DFT results

| Crystal | Space group | Method | Result |
|---|---|---|---|
| rhombohedral BaTi4S8 | R-3m | r2SCAN | magnetisation 0.021 T; spin polarisation at Fermi level 3 % |
| monoclinic Ti6VNi5 | P2/m | r2SCAN | magnetisation 0.038 T; spin polarisation at Fermi level 39 % |
| UCl3·7H2O | P-1 | r2SCAN+rVV10 | magnetisation 0.13 T |
| orthorhombic Ba3LaMn2O8 | Amm2 | r2SCAN+U | magnetisation 0.40 T; spin polarisation at Fermi level 100 % |
| Cu2NbSe4 | P-42m | r2SCAN+rVV10 | magnetisation 0.046 T; spin polarisation at Fermi level -21 % |
| monoclinic BaSr2Cr2O8 | C2 | r2SCAN+U | magnetisation 0.13 T |
| tetragonal Fe2NiB | I-4 | r2SCAN | magnetisation 1.67 T; spin polarisation at Fermi level -52 % |
| C22H22CoN8O6S2 | P-1 | r2SCAN+rVV10 | magnetisation 0.056 T |